compound, space group, method, result
TaInF6, R-3m, GGA-PBEsol, unit cell volume (hexagonal axes) 409.3 Å³; number of formula units Z 3
BaLuAgSe3, Cmcm, r²SCAN+D3(BJ), unit cell volume 623.3 Å³; number of formula units Z 4
Hg2NiRh, P4/mmm, GGA-PBEsol, unit cell volume 62.66 Å³; number of atoms in the cell 4
SnZrSr2O6, Fm-3m, rigid-ion Morse (force field), unit cell volume 556.5 Å³; number of formula units Z 4